First-principles data

crystal & space group & method & remark & result & expt. \\
\hline
RhBiCa$_{2}$O$_{6}$ & P2$_{1}$/c, monoclinic & r2SCAN & - & hull distance 37 meV per atom; E$_{coh}$ 4.82 eV per atom; crystal density 6.49 g/cm^3; formation enthalpy with spin-orbit coupling -1.887 eV per atom & - \\
SnMn$_{3}$O$_{8}$ & P6$_{3}$mc, hexagonal & r2SCAN+U & - & hull distance 65 meV per atom; crystal density 5.19 g/cm^3; formation enthalpy with spin-orbit coupling -1.805 eV per atom & - \\
GaTlI$_{4}$ & P2$_{1}$/c, monoclinic & r2SCAN+rVV10 & - & hull distance 0.0 meV per atom; E$_{coh}$ 2.52 eV per atom; crystal density 5.31 g/cm^3; formation enthalpy with spin-orbit coupling -0.610 eV per atom & - \\
apatite-type Ba$_{5}$P$_{3}$O$_{12}$Br & - & r2SCAN & - & hull distance 0.0 meV per atom; E$_{coh}$ 5.77 eV per atom; crystal density 4.87 g/cm^3 & - \\
CaNbF6 & C2 & r2SCAN & - & hull distance 35 meV per atom; E$_{coh}$ 5.34 eV per atom; crystal density 3.30 g/cm^3 & - \\
Fr$_{2}$OHCl & P2$_{1}$/m, monoclinic & r2SCAN+rVV10 & - & hull distance 22 meV per atom; crystal density 5.70 g/cm^3; formation enthalpy with spin-orbit coupling -1.732 eV per atom & - \\
α-SnSe & Pnma & r2SCAN+rVV10 & - & hull distance 0.0 meV per atom; E$_{coh}$ 3.56 eV per atom; crystal density 6.04 g/cm^3; formation enthalpy with spin-orbit coupling -0.469 eV per atom & cohesive energy 619 kJ/mol (heats of formation), density 6.18 g/cm³ (theoretical (fully dense) density), formation enthalpy -0.46 eV/atom (298.15 K) \\
PbScRb & P4/nmm, tetragonal & r2SCAN & - & hull distance 15 meV per atom; E$_{coh}$ 2.93 eV per atom; crystal density 4.94 g/cm^3; formation enthalpy with spin-orbit coupling -0.420 eV per atom & - \\
SnIn$_{4}$S$_{7}$ & Pc, monoclinic & r2SCAN+rVV10 & - & hull distance 65 meV per atom; E$_{coh}$ 3.63 eV per atom; crystal density 4.03 g/cm^3; formation enthalpy with spin-orbit coupling -0.663 eV per atom & - \\
CuNa$_{2}$P & Cmcm, orthorhombic & r2SCAN & - & hull distance 0.0 meV per atom; E$_{coh}$ 2.83 eV per atom; crystal density 3.01 g/cm^3 & - \\
Ba4O3 & P-43m & r2SCAN+rVV10 & - & hull distance 123 meV per atom; E$_{coh}$ 4.80 eV per atom; crystal density 4.53 g/cm^3 & - \\
Na$_{2}$Rb$_{2}$TeS & P4mm, tetragonal & r2SCAN+rVV10 & - & hull distance 26 meV per atom; E$_{coh}$ 2.81 eV per atom; crystal density 3.27 g/cm^3; formation enthalpy with spin-orbit coupling -1.223 eV per atom & - \\
CuH$_{10}$P$_{4}$O$_{16}$ & P-1, triclinic & r2SCAN+rVV10 & - & hull distance 0.0 meV per atom; E$_{coh}$ 4.47 eV per atom; crystal density 2.64 g/cm^3 & - \\
OsNdH$_{5}$ & Cmcm, orthorhombic & r2SCAN & 4f levels left out & hull distance 0.0 meV per atom; crystal density 8.54 g/cm^3; formation enthalpy with spin-orbit coupling -0.486 eV per atom & - \\
MoYN$_{3}$ & P2$_{1}$/m, monoclinic & r2SCAN & - & hull distance 51 meV per atom; E$_{coh}$ 5.89 eV per atom; crystal density 4.85 g/cm^3 & - \\
Sc$_{2}$NaKCl$_{8}$ & P2/m, monoclinic & r2SCAN+rVV10 & - & hull distance 61 meV per atom; E$_{coh}$ 4.12 eV per atom; crystal density 2.31 g/cm^3 & - \\
DyPm$_{2}$K$_{3}$Se$_{6}$ & C2/m, monoclinic & r2SCAN+rVV10 & 4f levels left out & hull distance 2 meV per atom; crystal density 4.90 g/cm^3 & - \\
Am(NO3)(SO4)·3H2O & P21/m & r2SCAN+rVV10 & - & hull distance 0.0 meV per atom; E$_{coh}$ 4.18 eV per atom; crystal density 4.03 g/cm^3; formation enthalpy with spin-orbit coupling -1.400 eV per atom & - \\
RbCuCoCl5 & P1 & r2SCAN+U+rVV10 & - & hull distance 51 meV per atom; crystal density 3.22 g/cm^3 & - \\
C$_{18}$H$_{8}$Mn$_{2}$O$_{6}$ & P2$_{1}$/c, monoclinic & r2SCAN+rVV10 & - & hull distance 379 meV per atom; E$_{coh}$ 5.58 eV per atom; crystal density 1.81 g/cm^3 & - \\
UEr$_{2}$Ca$_{3}$N$_{6}$ & C2/m, monoclinic & r2SCAN & 4f levels left out & hull distance 0.0 meV per atom; crystal density 7.42 g/cm^3 & - \\
Cs$_{2}$SF$_{6}$ & P-3m1, trigonal & r2SCAN & - & hull distance 65 meV per atom; E$_{coh}$ 3.30 eV per atom; crystal density 4.12 g/cm^3 & - \\
RbMoO$_{5}$PCl & P4/nmm, tetragonal & r2SCAN+U & - & hull distance 0.0 meV per atom; crystal density 3.43 g/cm^3 & - \\
Cd$_{2}$FeP$_{2}$O$_{8}$ & P-1, triclinic & r2SCAN+U & - & hull distance 17 meV per atom; crystal density 4.61 g/cm^3 & - \\